Calculated properties

1. B1 O2 S1 Y1 [#36]: r2SCAN volume of the unit cell (Z = 4) 368.8 Å³
2. ordered Mg0.5Cd0.5S [#115]: r2SCAN volume of the unit cell 191.8 Å³, number of atoms in the cell 8
3. As2 Ga4 P1 Sb1 [#25]: PET-OMat-S (machine-learned potential) volume of the unit cell 195.7 Å³, number of formula units Z 1, volume per atom 24.46 Å³
4. Fe1 Ir4 Ru1 [#47]: SevenNet-0 (machine-learned potential) volume of the unit cell (6 atoms) 83.35 Å³, volume per atom 13.89 Å³
5. Cs2ZrI6 [Fm-3m]: HSE06 volume of the unit cell 1699 Å³, number of atoms in the cell 36, volume per atom 47.18 Å³
6. B2 Be1 Si1 [#131]: r2SCAN volume of the unit cell (8 atoms) 76.56 Å³
7. K1 O8 P2 Pu1 [#12]: r2SCAN+U volume of the unit cell 381.4 Å³, number of formula units Z 2
8. Ag1 Cu1 F6 Mn1 [#102]: r2SCAN+U volume of the unit cell (Z = 2) 230.8 Å³, volume per atom 12.82 Å³
9. Nb3Ru2Mo4 [P-3m1]: r2SCAN volume of the unit cell 142.7 Å³, number of atoms in the cell 9, volume per atom 15.86 Å³
10. Ag2 Cd1 Mg1 [#225]: r2SCAN volume of the unit cell 293.1 Å³, number of formula units Z 4
11. S1 Te3 Tl6 [#12]: r2SCAN+rVV10 volume of the unit cell 646.6 Å³, number of formula units Z 2, volume per atom 32.33 Å³
12. CuAlTe2 [I-42d]: r2SCAN volume of the unit cell 438.3 Å³, number of atoms in the cell 16, volume per atom 27.39 Å³
13. Cs2AgCoF6 [Fm-3m]: LDA volume of the unit cell 610.9 Å³, number of formula units Z 4, volume per atom 15.27 Å³
14. Hf1 Mg1 Sc1 [#129]: r2SCAN volume of the unit cell (Z = 2) 137.6 Å³, volume per atom 22.94 Å³
15. Pd6 Se1 [#62]: r2SCAN volume of the unit cell (Z = 4) 446.3 Å³, volume per atom 15.94 Å³
16. U2O2Te [I4/mmm]: PBEsol volume of the unit cell (10 atoms) 182.8 Å³
17. N1 V1 W1 [#74]: HSE06 volume of the unit cell 132.6 Å³, number of atoms in the cell 12, volume per atom 11.05 Å³
18. Pt1 Sn1 Ti6 [#200]: MS-B86bl volume of the unit cell 134.6 Å³, number of atoms in the cell 8, volume per atom 16.82 Å³
19. HfTaC2 [R-3m]: PW91 volume of the unit cell (hexagonal axes) 142.4 Å³, number of formula units Z 3
20. KMnFeAs2 [Cmme]: SevenNet-0 (machine-learned potential) volume of the unit cell 410.3 Å³, number of formula units Z 4, volume per atom 20.52 Å³
21. K1 Se1 Tl1 [#62]: r2SCAN volume of the unit cell (Z = 4) 390.1 Å³
22. Ba1 Ca4 P4 Sr1 [#12]: LDA volume of the unit cell 558.8 Å³, number of atoms in the cell 20
23. Ga3 Rh1 Sr1 [#107]: r2SCAN volume of the unit cell 201.7 Å³, number of atoms in the cell 10
24. Sc3Hf2TaRu6 [Cmmm]: HSE06 volume of the unit cell (24 atoms) 391.6 Å³